amorphous B-N-C-H (29 at.% N, 8 at.% C and 5 at.% H, balance B, ρ = 2.771 g/cm³) by r2SCAN+rVV10 (remark: a learned potential made the glass) => phonon entropy at 300 K 0.687 k_B per atom, ZPE 149 meV per atom